DFT results

CaCuO2 (space group P4/mmm), -1.6% biaxial strain in the (110) plane by PET-OMat-S (machine-learned potential) -> strain energy 5.241 meV per atom, direction-averaged in-plane stress σ_ip (positive for tension) -4.470 GPa
chalcopyrite magnesium germanium phosphide, +2.4% uniaxial strain parallel to [001] by r²SCAN -> strain energy 1.851 meV per atom, σ_uniaxial (tensile > 0) 1.163 GPa
HfTiSi4 (space group F222), +2.4% biaxial strain in the (001) plane by MACE-MPA-0 (machine-learned potential) -> strain energy 15.92 meV per atom, direction-averaged in-plane stress σ_ip (positive for tension) 6.492 GPa
BaCu2GeS4 (space group P3_121), biaxial ε_∥ = +0.8%, (0001) plane by r²SCAN -> strain energy 0.954 meV per atom, direction-averaged in-plane stress σ_ip (positive for tension) 0.874 GPa
skippenite (Bi2Se2Te) (space group R-3m), strained +3.6% in shear between [1-100] and [11-20] by optB86b-vdW -> strain energy 3.375 meV per atom, σ_shear 0.979 GPa
ZnTeO4 (space group P2/c), biaxial ε_∥ = +1.2%, (010) plane by GGA-PBEsol -> strain energy 2.538 meV per atom, direction-averaged in-plane stress σ_ip (positive for tension) 3.001 GPa
K4SeSO6 (space group P3m1), ε_biax = -3% in the (0001) plane, all other strains zero by MS0 -> strain energy 10.94 meV per atom, direction-averaged in-plane stress σ_ip (positive for tension) -2.956 GPa
wurtzite MgTe (space group P63mc), +1.5% biaxial strain in the (0001) plane, other dimensions held by r²SCAN -> strain energy 4.030 meV per atom, direction-averaged in-plane stress σ_ip (positive for tension) 1.244 GPa
Ge3N4 (space group P31c), +2.4% uniaxial strain along [11-20] by r²SCAN (remark: doubtful: two programs disagree under PBEsol) -> strain energy 5.675 meV per atom
La6Cu2SiGeSe14 (space group P3), -3.6% uniaxial strain parallel to [1-100] by GGA-PBEsol -> strain energy 8.098 meV per atom, σ_uniaxial (tensile > 0) -2.929 GPa
Li2CdSiSe4 (space group I-4), [100] axis strained by -2.4%, remaining dimensions unchanged by PET-OMat-S (machine-learned potential) -> strain energy 2.157 meV per atom, σ_uniaxial (tensile > 0) -1.155 GPa
Cr3Si-type Nb3Si, [001] axis strained by +2.4%, remaining dimensions unchanged by PET-OMat-S (machine-learned potential) -> strain energy 6.371 meV per atom, σ_uniaxial (tensile > 0) 4.998 GPa
HfZrO4 (space group I-4m2), -0.75% biaxial strain in the (001) plane by vdW-DF-C09 -> strain energy 1.435 meV per atom, direction-averaged in-plane stress σ_ip (positive for tension) -2.146 GPa
La4Co2ZnCd2 (space group Pm), -3% biaxial strain in the (001) plane by MACE-MPA-0 (machine-learned potential) -> strain energy 10.17 meV per atom, direction-averaged in-plane stress σ_ip (positive for tension) -1.993 GPa
Ga2SiSe (space group I-42d), +1% biaxial strain in the (100) plane, other dimensions held by SevenNet-l3i5 (machine-learned potential) -> strain energy 1.961 meV per atom, direction-averaged in-plane stress σ_ip (positive for tension) 1.245 GPa
Mg4La4N4SO3 (space group Cm), biaxial ε_∥ = +4.5%, (001) plane by GGA-PBEsol -> strain energy 17.88 meV per atom, direction-averaged in-plane stress σ_ip (positive for tension) 3.728 GPa